Computed values

formula; space group; theory; enthalpy of formation [eV per atom]
LaAg₂GeSi; I4mm; LDA; -0.5